[r²SCAN] tetragonal Ru5NbZr2Si2 (space group P4/mbm, no. 127): cell volume = 309.0 Å³, number of atoms in the cell = 20
[MACE-MPA-0 (machine-learned potential)] KNa4CuO2Se (space group P4/mmm): cell volume (9 atoms) = 197.2 Å³, volume per atom = 21.92 Å³
[GGA-PBEsol] CdPbAs2 (space group Amm2): cell volume (32 atoms) = 948.3 Å³
[PET-OMAD-S (machine-learned potential)] MgCdAg2 (space group P4/mmm): cell volume = 71.43 Å³, number of formula units Z = 1, volume per atom = 17.86 Å³
[LDA] rhombohedral zinc silicon nitride (space group R3m, no. 160): cell volume (hexagonal axes, Z = 3) = 122.8 Å³
[MACE-MPA-0+D3(BJ) (machine-learned potential)] TaNbO5 (space group Cm): cell volume = 199.8 Å³, number of atoms in the cell = 14, volume per atom = 14.27 Å³
[GGA-PBE] tetragonal AlCuCs2Cl6 (space group I-42m, no. 121): cell volume = 777.4 Å³, number of formula units Z = 2
[HSE] orthorhombic CuCsS (space group Cmcm, no. 63): cell volume (Z = 4) = 470.9 Å³
[HSE] tetragonal AuNi5 (space group P4/mmm, no. 123) (remark: doubtful): cell volume = 74.70 Å³, number of formula units Z = 1
[r²SCAN] trigonal lanthanum sulfide (space group P-3m1, no. 164): cell volume = 134.6 Å³, number of formula units Z = 1, volume per atom = 26.92 Å³
[SevenNet-0 (machine-learned potential)] CsCl-type HgMn (space group Pm-3m, no. 221): cell volume = 37.07 Å³, number of formula units Z = 1, volume per atom = 18.54 Å³
[r2SCAN+D3(BJ)] diamond cubic tin: cell volume (8 atoms) = 278.4 Å³
[r²SCAN] Sr2Pt(OH)2S2 (space group C2/m): cell volume (Z = 2) = 320.0 Å³
[r²SCAN] monoclinic LaYb4O10B3 (space group Cm, no. 8): cell volume = 469.4 Å³, number of atoms in the cell = 36
[r2SCAN+rVV10] trigonal Ti2ScAgTe6 (space group P-31m, no. 162): cell volume (10 atoms) = 271.0 Å³, volume per atom = 27.10 Å³
[GGA-PBEsol] In2GaSb3 (space group Imm2): cell volume (Z = 2) = 390.4 Å³, volume per atom = 32.53 Å³
[r2SCAN+rVV10] CsIn3 (space group P63/mmc): cell volume (8 atoms) = 315.8 Å³
[PET-OMAD-S (machine-learned potential)] orthorhombic VWSiGe (space group Pmm2, no. 25): cell volume (Z = 2) = 114.7 Å³
[HSE] triclinic AlGaCu2SeS3 (space group P1, no. 1): cell volume = 156.6 Å³, number of atoms in the cell = 8
[GGA-PBE] hexagonal Sn3V4GeH4 (space group P-6m2, no. 187): cell volume = 148.1 Å³, number of formula units Z = 1, volume per atom = 12.34 Å³
[r²SCAN] La2YCo2B2N3 (space group I4/mmm): cell volume (20 atoms) = 263.8 Å³
[rev-vdW-DF2] In3B5N6As2 (space group Pmm2): cell volume = 261.7 Å³, number of formula units Z = 1
[r²SCAN] triclinic Zr3NiTe6 (space group P-1, no. 2): cell volume (20 atoms) = 564.4 Å³
[r2SCAN+rVV10] AgTaO3 (space group Pm-3m): cell volume = 61.55 Å³, number of formula units Z = 1